Computed values

Calculations on NaCl-type thorium mononitride with r2SCAN meta-GGA yield a ρ_calc of 11.83 g cm⁻³, an energy of cohesion of 7.08 eV atom⁻¹ and an electronic DOS g(E_F) of 0.509 per eV per atom. When it is measured, the density is 11.909 g/cm³ (NaCl-type, 298 K, X-ray density) and the cohesive energy is 1426 kJ/mol (heats of formation).
Calculations on Li3ReO4 (P2/c) with r²SCAN shifted to the HSE06 gap yield a refractive index at 589 nm nearly parallel to a* of 2.28, a refractive index at 589 nm for light polarized along b of 3.04 and a principal refractive index at 589 nm (axis inclined 5° to c) of 4.51.